Simulation summary

Compound  Space group  Functional  Remark  Energy relative to the P-3m1 order [meV/atom]
ZrSi3S8  P2/m, #10  r2SCAN+rVV10  doubtful: it includes the strain energy of another functional's geometry  -22.34